{"compound": "Tl2PtI4Cl2", "space_group": "P21/c", "method": "r2SCAN+rVV10", "magnetic moment per atom [Bohr magnetons per atom]": 0.0}
{"compound": "orthorhombic ScTaO4", "space_group": "Pnc2, orthorhombic", "method": "r²SCAN", "magnetic moment per atom [Bohr magnetons per atom]": 0.0}